{"formula": "Ti3Pd4Si4", "sg": "Immm", "xc": "r2SCAN meta-GGA", "unit cell volume (22 atoms) [Å³]": 330.0}
{"formula": "ZnGaSe2", "sg": "Cmc21", "xc": "r2SCAN+rVV10", "volume of the unit cell [Å³]": 3798, "number of atoms in the cell": 160}